{"formula": "F11 Nb2 Sn1", "sg": "Ibam", "xc": "r2SCAN", "magnetisation μ0M [T]": 0.055, "spin polarisation P(EF) [%]": 100}
{"formula": "Zn2TeSe", "sg": "I-42d", "case": "(001) surface, ending in half a plane of Zn over TeSe", "xc": "r²SCAN+rVV10", "outward displacement of the outermost Zn atoms relative to the slab centre [angstrom]": -1.27}
{"formula": "Au9CuAg2", "sg": "Cmmm", "xc": "HSE06", "computed E_gap [eV]": 0.00}
{"formula": "Cu1 S2 Sc1", "sg": "C2/m", "xc": "r2SCAN", "static dielectric constant ε0": 17.0}
{"formula": "As3 Be2 P1 Si2", "sg": "C2", "case": "copper dopant on a beryllium site (Cu_Be)", "xc": "r²SCAN, against HSE06's band edges", "acceptor ionization energy ΔEA from the valence band edge [eV]": 0.18, "ionisation energy of the defect's deepest level with respect to the closer band edge [eV]": 0.18}
{"formula": "glassy (SiO₂)₀.₈₁₅(TiO₂)₀.₁₂₇(P₂O₅)₀.₀₅₈", "xc": "r²SCAN with HSE06's shift", "remark": "a learned potential made the glass", "computed Tauc band gap [eV]": 5.176, "n(633 nm)": 1.536}
{"formula": "A15 Zr₃Sn", "xc": "MS-B86bl", "formation energy per atom [eV/atom]": -0.43}
{"formula": "Br5 Cl1 Cs1 In1 Pb1", "sg": "P1", "case": "under 3 GPa pressure", "xc": "PBEsol+D3", "hole effective mass (harmonic mean over directions) [m_0]": 1.265}
{"formula": "Cu1 Nb1 Zn1", "sg": "I4mm", "xc": "r2SCAN", "mean atomic volume [A^3/atom]": 14.4}
{"formula": "Ge1 I2 Pr2", "sg": "P-3m1", "xc": "HSE06", "remark": "4f levels left out", "computed E_gap [eV]": 0.42}
{"formula": "Bi1 Mn2 O12 Sr3 Ti2", "sg": "C2/m", "xc": "r²SCAN+U shifted to the HSE06 gap", "n (λ = 589 nm, E at 33° to a)": 3.32, "refractive index at 589 nm at 54° to the c axis": 2.60, "nb(589 nm)": 2.62}
{"formula": "BaAg2S2", "sg": "I41/amd", "xc": "r²SCAN+rVV10 shifted to the HSE06 gap", "direct-transition absorption onset at α = 1 × 10⁴ cm⁻¹ [eV]": 3.20, "computed E_onset − Eg [eV]": 0.14, "direct-transition absorption onset at α = 10 × 10⁴ cm⁻¹ [eV]": 3.55, "direct optical absorption coefficient α at λ = 589 nm [per μm]": 0.00, "ideal solar cell efficiency η (thickness L = 0.5 μm, direct absorption) [%]": 2.7}
{"formula": "C₆H₆Cl₂CuN₄", "sg": "P-1", "xc": "r²SCAN+rVV10 shifted to the HSE06 gap", "n∞": 1.78, "ε_inf": 3.15, "refractive index n (λ = 589 nm)": 1.81, "double refraction at long wavelengths": 0.418, "refractive-index anisotropy at 589 nm": 0.455, "Abbe no.": 28}
{"formula": "Hf1 O12 Sr4 Ti3", "sg": "Cmmm", "xc": "HSE06", "computed energy gap including spin-orbit interaction [eV]": 3.39}
{"formula": "Al2SbAs", "sg": "P-4m2", "case": "(100) surface", "xc": "r²SCAN+rVV10", "surface electron affinity χ from a semilocal functional [eV]": 4.15, "surface ionisation potential from a semi-local functional [eV]": 5.18}
{"formula": "Mn1 O6 Rb6 Tl1", "sg": "P2₁", "xc": "r²SCAN+U", "mass density [g/cm^3]": 4.76}
{"formula": "La1 O1 S2 V1", "sg": "C2/m", "xc": "r²SCAN+U and PBEsol+U", "ε_inf": 8.85, "ionic dielectric constant": 11.1, "real part of the refractive index": 2.98, "birefringence Δn": 0.252, "optical reflectivity at photon energies below Eg": 0.247, "electronic part of the polarisability (αel) [Å³ per formula unit]": 15.3}
{"formula": "Ag1 Ga3 Sr2 Zn4", "sg": "P-4m2", "xc": "r2SCAN", "Zn–Ga nearest-neighbor distance [angstrom]": 2.53, "Ag–Zn nearest-neighbor distance [angstrom]": 2.60, "Sr–Ga nearest-neighbor distance [angstrom]": 3.36}
{"formula": "B2 Ba1 Ir1 Os1", "sg": "I-4m2", "case": "double counting: fixed, kelvin: 600, wavelength: 248", "xc": "r²SCAN+DMFT at 600 K with a fixed double counting", "computed paramagnetic-state gap in the dynamical mean-field theory calculation of optical properties [eV]": 0.0, "reflectance at a wavelength of 248 nm from dynamical mean-field theory [%]": 31}
{"formula": "Co1 Rh7", "sg": "I4/mmm", "xc": "LDA", "mean density of states in a window of roughly ±0.4 eV centred on EF [states/eV per atom]": 1.350, "highest spin moment of any atom [μ_B]": 1.482}
{"formula": "Ru1 Y3 Zn2", "sg": "P4/mmm", "xc": "r2SCAN", "CIELAB lightness L*": 77, "CIELAB a* (+ red, − green)": -2, "CIELAB yellow-blue coordinate b*": 7, "CIELAB chroma": 7}
{"formula": "Pd1 Sn2 Sr1 Zn1", "sg": "P4/nmm", "xc": "r2SCAN", "mean atomic volume [A^3/atom]": 23.7}
{"formula": "Cd1 Se4 Sn1 Zn1", "sg": "I-4", "xc": "PET-MAD-S 1.6 (machine-learned potential)", "remark": "without LO-TO splitting", "highest-frequency Γ mode without LO–TO splitting [cm^-1]": 236}
{"formula": "Ag12 Al3 Ga1", "sg": "P4/mmm", "xc": "r2SCAN", "Ag–Ag nearest-neighbor distance [angstrom]": 2.86, "Ag–Al nearest-neighbor distance [angstrom]": 2.86, "Ag–Ga nearest-neighbor distance [angstrom]": 2.87}
{"formula": "Nb4 Ni1 Pd1 S8", "sg": "P-1", "xc": "PBEsol", "mean density of states in a window of roughly ±0.4 eV centred on EF [states/eV per atom]": 0.597, "G_VRH [GPa]": 51.20, "VRH-averaged elastic modulus E [GPa]": 133.4, "frequency of the highest optical mode at Γ in the computed cell [cm^-1]": 401.8, "Nb₂PdS₄–Nb₂NiS₄ mixing energy (C2/m endmembers as reference) [meV/atom]": 8.435, "Poisson's ratio (Voigt–Reuss–Hill average)": 0.303}
{"formula": "Au1 Hf1 In1", "sg": "F-43m", "xc": "PET-MAD-S 1.6 (machine-learned potential)", "G_VRH [GPa]": 40.68, "VRH-averaged elastic modulus E [GPa]": 109.4, "C11 [GPa]": 156.9, "C12 [GPa]": 98.11, "C44 [GPa]": 50.53, "Poisson's ratio (Voigt–Reuss–Hill average)": 0.345}
{"formula": "Cr9 O2 S22 Sr6", "sg": "R-3", "xc": "r2SCAN", "Bader volume averaged over Sr sites [Å³]": 18.9, "Bader volume averaged over Cr sites [Å³]": 9.2, "Bader volume averaged over O sites [Å³]": 16.2, "Bader volume averaged over S sites [Å³]": 26.2}
{"formula": "interface of In₀.₅Al₀.₅As₀.₇₅Sb₀.₂₅ with In₀.₈₇₅Al₀.₁₂₅As, coherently strained to (001)-oriented GaSb", "xc": "HSE06+SOC", "conduction band lineup (In₀.₈₇₅Al₀.₁₂₅As measured from In₀.₅Al₀.₅As₀.₇₅Sb₀.₂₅) [eV]": -0.518, "valence band lineup (In₀.₅Al₀.₅As₀.₇₅Sb₀.₂₅ measured from In₀.₈₇₅Al₀.₁₂₅As) [eV]": 0.072, "computed band gap Eg of In₀.₅Al₀.₅As₀.₇₅Sb₀.₂₅ [eV]": 0.894, "computed band gap Eg of In₀.₈₇₅Al₀.₁₂₅As [eV]": 0.448}
{"formula": "Bi1 Cr1 Pd14", "sg": "P4/mmm", "xc": "r2SCAN", "density of states at the Fermi level with spin-orbit coupling [per eV per atom]": 1.28}
{"formula": "Al3 Co2 Ru1", "sg": "P4/mmm", "xc": "r2SCAN", "⟨q_Bader⟩(Co) [e]": -1.84, "⟨q_Bader⟩(Ru) [e]": -2.32, "⟨q_Bader⟩(Al) [e]": 2.00}
{"formula": "V3SCl7", "sg": "Cm", "xc": "HSE06", "computed smallest direct gap [eV]": 2.58}
{"formula": "Mn1 Mo4 V5", "sg": "P4/mmm", "xc": "r2SCAN", "Bader volume averaged over V sites [Å³]": 11.0, "Bader volume averaged over Mo sites [Å³]": 17.9, "Bader volume averaged over Mn sites [Å³]": 15.1}